Calculated properties

Ca5As8 (C2/m)
functional: r2SCAN+rVV10
bulk modulus: 50 GPa

TiRuIrPt (Pmmm)
functional: r2SCAN
bulk modulus: 287 GPa

InTa2Se4 (Imm2)
functional: r2SCAN+rVV10
elastic constant (C44): 11.3 GPa
elastic constant (C55): 50.0 GPa
elastic constant (C66): 11.9 GPa

melt-quenched amorphous (In2O3)0.575(SnO2)0.425
functional: r2SCAN+rVV10
remark: a learned potential made the glass
density: 6.83 g/cm³

AlPSe2S2 (201) (C2)
functional: r2SCAN
surface energy: 0.0 J/m2

LiRh7O12 (R3)
functional: r2SCAN
density: 7.36 g/cm³
energy above competing phases: 32 meV/atom
cohesive energy: 4.68 eV/atom
states at Fermi level: 0.41 per eV per atom

YAgBi2 (P4/nmm)
functional: r2SCAN+rVV10
volume: 26 Å³/atom

indium phosphate (Pnma)
functional: HSE06
formation energy: -2.1 eV/atom